- LiCu2O2 (Pnma): r2SCAN meta-GGA bulk modulus B 101 GPa
- Ta6MnGa (Pm-3): r2SCAN meta-GGA bulk modulus B 184 GPa
- Tl2Cu(SeO4)2·6H2O Tutton's salt: r2SCAN meta-GGA bulk modulus B 26 GPa
- GaCrTi3Se8 (R3m): r2SCAN meta-GGA bulk modulus B 56 GPa